Task: estimate the DFT-PBEsol result for spinel zinc orthostannate (Fd-3m).
Answer: conventional cell volume 647.3 Å³, number of formula units Z 8 and volume per atom 11.56 Å³

Q: What does LAK give for tetragonal IrRuZrSi2 (I-4m2)?
A: The volume of the conventional unit cell is 157.5 Å³, the number of atoms in the cell is 10 and the volume per atom is 15.75 Å³.

Task: estimate the PET-MAD-S 1.6 (machine-learned potential) result for 2H delafossite cuprous aluminate.
Answer: conventional cell volume (8 atoms) 79.38 Å³

Task: estimate the r2SCAN+U result for monoclinic RaUP2O8 (C2/c).
Answer: unit cell volume (Z = 4) 655.7 Å³

Q: What does DFT (r2SCAN) give for tetragonal AuPS4 (I-4)?
A: The volume of the unit cell (12 atoms) is 275.4 Å³.

Q: What does DFT-PBEsol give for rhombohedral CuTi (R-3m)?
A: The cell volume (hexagonal axes) is 83.02 Å³, the number of formula units Z is 3 and the volume per atom is 13.84 Å³.

Q: What does DFT-PBEsol give for triclinic W2Ca3BaO6F8 (P1)?
A: The cell volume (20 atoms) is 283.8 Å³.

Task: estimate the SevenNet-l3i5 (machine-learned potential) result for cubic MnCrNb2 (Fm-3m).
Answer: conventional cell volume (16 atoms) 235.9 Å³ and volume per atom 14.74 Å³

Q: What does DFT (r2SCAN) give for Ac2CuO4 (P4/nmm)?
A: The unit cell volume (Z = 2) is 212.8 Å³.

Task: estimate the DFT (r2SCAN) result for Mo3RuIrPt (Amm2).
Answer: cell volume (24 atoms) 356.9 Å³

Task: estimate the r2SCAN+rVV10 result for monoclinic In2Mg2Se5 (C2).
Answer: cell volume V 501.3 Å³ and number of atoms in the cell 18

Q: What does DFT-PBE give for 2H-SiGe?
A: The unit cell volume is 87.68 Å³, the number of formula units Z is 2 and the volume per atom is 21.92 Å³.